First-principles data

Formula; Space group; System; Theory; Remark; Result
Sc4ZnC2S; P-6m2; -; PET-OMat-S (machine-learned potential); without LO-TO splitting; maximum zone-center phonon frequency (no LO-TO splitting) 525 cm⁻¹
silver copper aluminum oxide Ag2CuAlO4; P2/m; -; r2SCAN+U; -; "4d orbital population per Ag atom (occupied states) 9.7; occupied Ag 4d band center relative to the valence band maximum -3.60 eV; 3d orbital population per Cu atom (occupied states) 9.0; occupied Cu 3d band center relative to the valence band maximum -5.10 eV; 3p orbital population per Al atom (occupied states) 0.6; occupied Al 3p band center relative to the valence band maximum -4.84 eV"
barium lanthanum manganese telluride Ba2LaMnTe5; Cmc21; -; r2SCAN+rVV10; -; "mean Bader charge on barium atoms 1.41 e; mean Bader charge on lanthanum atoms 1.74 e; mean Bader charge on manganese atoms 0.89 e; mean Bader charge on tellurium atoms -1.09 e"
zinc telluride ZnTe; -; diffusion of interstitial P, q = -1; HSE06 hybrid DFT; "The final single points moved r2SCAN's barrier by -0.15 eV, so it depends on the k-points, or on which electronic state a run finds; this method missed its lab check"; diffusion barrier (at least along [1 0 -1]) 0.55 eV
TiNiAl2 intermetallic; P4/mmm; -; r2SCAN meta-GGA; -; mean atomic volume 13.8 Å³/atom
TaHfO3N; P21; -; r2SCAN meta-GGA; -; bulk elastic modulus 241 GPa
Sc2IrZn intermetallic; Fm-3m; -; r2SCAN meta-GGA; -; "mean Bader charge on scandium atoms 1.57 e; mean Bader charge on iridium atoms -2.42 e; mean Bader charge on zinc atoms -0.71 e"
C13H12MnN8; P-1; -; r2SCAN+rVV10; -; bulk elastic modulus 12 GPa